{"formula": "HfPtSb", "sg": "F4̄3m", "xc": "DFT-r2SCAN", "mass per unit volume [g/cm^3]": 12.56, "cohesive energy (E_coh) [eV per atom]": 5.60, "DOS at E_F [per eV per atom]": 0.87}
{"formula": "Pb₄STe₃", "sg": "Pm3̄m", "xc": "DFT-PBEsol", "mass per unit volume [g/cm^3]": 8.178, "average nearest-neighbor distance [angstrom]": 3.160, "cell length a [angstrom]": 6.321, "mean interatomic distance between tellurium and its 6 nearest neighbouring atoms [angstrom]": 3.160, "mean interatomic distance between sulfur and its 6 nearest neighbouring atoms [angstrom]": 3.160}
{"formula": "BHO₄Zn₂", "sg": "P2₁", "xc": "r²SCAN+rVV10", "mass per unit volume [g/cm^3]": 3.83, "signed distance to the hull of all other phases (positive above) [meV/atom]": 29, "cohesive energy (E_coh) [eV per atom]": 4.78}
{"formula": "Cu₂RbTe₂", "sg": "I4/mmm", "xc": "DFT-PBEsol", "mass per unit volume [g/cm^3]": 6.01, "DOS at E_F [per eV per atom]": 0.34}
{"formula": "InNaSe₄Zn₂", "sg": "R3̄m", "xc": "r²SCAN+rVV10", "mass per unit volume [g/cm^3]": 5.23, "signed distance to the hull of all other phases (positive above) [meV/atom]": 27, "cohesive energy (E_coh) [eV per atom]": 3.14}
{"formula": "strontium zirconate (SrZrO₃)", "sg": "Pnma", "expt.": "density = 5.458 g/cm³ (perovskite, from unit-cell volume)", "xc": "DFT-r2SCAN", "mass per unit volume [g/cm^3]": 5.43, "signed distance to the hull of all other phases (positive above) [meV/atom]": -38, "cohesive energy (E_coh) [eV per atom]": 6.79}
{"formula": "gallium telluride (GaTe)", "sg": "P6₃/mmc", "expt.": "GaTe (monoclinic, C2/m): density = 5.44 g/cm³", "xc": "DFT-r2SCAN", "mass per unit volume [g/cm^3]": 5.14, "signed distance to the hull of all other phases (positive above) [meV/atom]": -91, "cohesive energy (E_coh) [eV per atom]": 3.00}
{"formula": "WC-type zirconium monosulfide", "xc": "DFT-r2SCAN", "mass per unit volume [g/cm^3]": 5.72, "signed distance to the hull of all other phases (positive above) [meV/atom]": -196, "cohesive energy (E_coh) [eV per atom]": 6.18, "DOS at E_F [per eV per atom]": 0.07}
{"formula": "CN₃ScTi₃", "sg": "Pm3̄m", "xc": "DFT-r2SCAN", "mass per unit volume [g/cm^3]": 5.02, "signed distance to the hull of all other phases (positive above) [meV/atom]": 19, "cohesive energy (E_coh) [eV per atom]": 6.78, "DOS at E_F [per eV per atom]": 0.31}
{"formula": "Ga2Ti4N3", "sg": "R-3m", "xc": "DFT-r2SCAN", "mass per unit volume [g/cm^3]": 5.71, "signed distance to the hull of all other phases (positive above) [meV/atom]": 46, "cohesive energy (E_coh) [eV per atom]": 5.73, "DOS at E_F [per eV per atom]": 0.32}
{"formula": "KNbS2", "sg": "R-3m", "xc": "r²SCAN+rVV10", "mass per unit volume [g/cm^3]": 4.10, "signed distance to the hull of all other phases (positive above) [meV/atom]": -23, "cohesive energy (E_coh) [eV per atom]": 4.89}
{"formula": "barium ditelluride (BaTe₂)", "sg": "I4/mcm", "xc": "rev-vdW-DF2", "mass per unit volume [g/cm^3]": 5.67}
{"formula": "CsPb3(B3O6)(SO4)2", "sg": "P3m1", "xc": "r²SCAN+rVV10", "mass per unit volume [g/cm^3]": 5.06, "cohesive energy (E_coh) [eV per atom]": 5.16}
{"formula": "Br₃CsGa", "sg": "Fm3̄m", "xc": "r²SCAN+rVV10", "mass per unit volume [g/cm^3]": 4.53, "signed distance to the hull of all other phases (positive above) [meV/atom]": 91, "cohesive energy (E_coh) [eV per atom]": 2.98}
{"formula": "Al₉Cu₃Ni₄", "sg": "Pm3̄m", "xc": "DFT-r2SCAN", "mass per unit volume [g/cm^3]": 5.52, "cohesive energy (E_coh) [eV per atom]": 4.29, "DOS at E_F [per eV per atom]": 0.20}
{"formula": "FeO₄ScZn", "sg": "R3m", "xc": "r²SCAN+U+rVV10", "mass per unit volume [g/cm^3]": 4.79, "signed distance to the hull of all other phases (positive above) [meV/atom]": 31}
{"formula": "Li₂Pt", "sg": "Fm3̄m", "xc": "DFT-PBE", "mass per unit volume [g/cm^3]": 6.61, "cohesive energy (E_coh) [eV per atom]": 3.15}
{"formula": "LiMnP", "sg": "P4/nmm", "expt.": "density = 3.05 g/cm³ (LiMnP type, measured density)", "xc": "DFT-r2SCAN", "mass per unit volume [g/cm^3]": 3.26, "signed distance to the hull of all other phases (positive above) [meV/atom]": -100, "cohesive energy (E_coh) [eV per atom]": 3.49}
{"formula": "Na2As2SeS3", "sg": "P1", "xc": "r²SCAN+rVV10", "mass per unit volume [g/cm^3]": 3.27, "signed distance to the hull of all other phases (positive above) [meV/atom]": 0, "cohesive energy (E_coh) [eV per atom]": 3.25}
{"formula": "magnesium antimonate (MgSb₂O₆)", "sg": "P3̄1m", "expt.": "MgSb2O6 (byströmite, P42/mnm): density = 5.99 g/cm³ (calculated from X-ray cell)", "xc": "r²SCAN+U", "mass per unit volume [g/cm^3]": 5.75, "signed distance to the hull of all other phases (positive above) [meV/atom]": 72}
{"formula": "L12 TaRh3", "sg": "Pm-3m", "xc": "DFT-r2SCAN", "mass per unit volume [g/cm^3]": 14.10, "cohesive energy (E_coh) [eV per atom]": 6.72, "DOS at E_F [per eV per atom]": 0.467}
{"formula": "SrHg2", "sg": "Imma", "xc": "DFT-r2SCAN", "mass per unit volume [g/cm^3]": 9.54, "signed distance to the hull of all other phases (positive above) [meV/atom]": -45, "cohesive energy (E_coh) [eV per atom]": 1.47, "DOS at E_F [per eV per atom]": 0.58}
{"formula": "AlAu₂Li", "sg": "Fm3̄m", "xc": "DFT-r2SCAN", "mass per unit volume [g/cm^3]": 11.71, "cohesive energy (E_coh) [eV per atom]": 3.56, "DOS at E_F [per eV per atom]": 0.24}
{"formula": "cobalt triantimonide (CoSb₃)", "sg": "Im3̄", "expt.": "density = 7.64 g/cm³ (skutterudite)", "xc": "DFT-PBE", "mass per unit volume [g/cm^3]": 7.44, "signed distance to the hull of all other phases (positive above) [meV/atom]": -57, "cohesive energy (E_coh) [eV per atom]": 3.45}
{"formula": "cubic lanthanum cobaltite", "sg": "Pm3̄m", "expt.": "LaCoO3 (R-3c): density = 7.28 g/cm³ (298 K, from lattice constants)", "xc": "DFT-PBE", "mass per unit volume [g/cm^3]": 7.26, "signed distance to the hull of all other phases (positive above) [meV/atom]": 51, "cohesive energy (E_coh) [eV per atom]": 5.90, "DOS at E_F [per eV per atom]": 1.06}
{"formula": "MnMoV", "sg": "I4mm", "xc": "DFT-r2SCAN", "mass per unit volume [g/cm^3]": 7.87, "cohesive energy (E_coh) [eV per atom]": 4.54, "DOS at E_F [per eV per atom]": 0.438}
{"formula": "CuCl2", "sg": "C2/m", "expt.": "CuCl2 (phase not stated): density = 3.4 g/cm³ (monoclinic crystals)", "xc": "DFT-PBE", "mass per unit volume [g/cm^3]": 2.66, "signed distance to the hull of all other phases (positive above) [meV/atom]": -139, "cohesive energy (E_coh) [eV per atom]": 2.69}
{"formula": "Ag2CdHfTe4", "sg": "P-42m", "xc": "r²SCAN+rVV10", "mass per unit volume [g/cm^3]": 6.28, "cohesive energy (E_coh) [eV per atom]": 3.52}
{"formula": "Mo₂Se₆W", "sg": "Cmcm", "xc": "r²SCAN+D4", "mass per unit volume [g/cm^3]": 7.53, "signed distance to the hull of all other phases (positive above) [meV/atom]": -2}
{"formula": "Al₃O₆Sc", "sg": "R3", "xc": "DFT-r2SCAN", "mass per unit volume [g/cm^3]": 4.00, "signed distance to the hull of all other phases (positive above) [meV/atom]": 56, "cohesive energy (E_coh) [eV per atom]": 6.57}
{"formula": "LiMn₂P₂Rb", "sg": "P4/nmm", "xc": "r²SCAN+rVV10", "mass per unit volume [g/cm^3]": 3.65, "signed distance to the hull of all other phases (positive above) [meV/atom]": 4, "cohesive energy (E_coh) [eV per atom]": 3.45}
{"formula": "N₄NbZr₃", "sg": "P4/mmm", "xc": "DFT-PBEsol", "mass per unit volume [g/cm^3]": 7.650, "average nearest-neighbor distance [angstrom]": 2.232, "cell length a [angstrom]": 3.186, "unit-cell parameter c [angstrom]": 9.037, "average nearest-neighbor distance at the 6-coordinate Nb site [angstrom]": 2.250}